Computed values

Zn2GeO4 (zinc germanate) (space group I-42d, No. 122) | evGW0 from r2SCAN | Eg^dir (evGW₀): 5.10 eV; vs lab value: Zn2GeO4 (R-3): band gap = 4.9 eV (300 K)